Calculations on Hf2Ti [P63/mmc] with DFT (r2SCAN) yield a largest local moment of 0.59 μ_B, a Js of 0.00 T, an unsigned degree of spin polarisation at EF of 0.00 % and a lowest energy among non-FM spin configurations, referenced to FM of -7 meV per magnetic atom.
Calculations on PtCOCl2 [P4_2/m, No. 84] with r²SCAN+rVV10 yield a cohesive energy per atom with spin-orbit coupling (SOC) of 4.41 eV per atom.
Calculations on n-type conduction in ZnS [P3m1, No. 156] with r²SCAN+SOC yield an absolute Seebeck coefficient S(T = 300 K) at doping level N = 1e+18 cm⁻³ of -293 μV K⁻¹ and an absolute Seebeck coefficient S(T = 300 K) at doping level N = 1e+20 cm⁻³ of -29 μV K⁻¹.
Calculations on CdLaCsS3 [Cmcm, No. 63] with HSE12s yield a calculated E_gap of 3.67 eV.